r2SCAN run on tetragonal VNbMgO6 in #102 finished: largest electronic linear electro-optic coefficient r^el = 1.96 pm/V